Computed values

r2SCAN+rVV10 gives NiAl(110) on TaN(001) (rock salt structure) a wetting angle θ of 75.2 degrees and an interface spacing of 2.05 Å.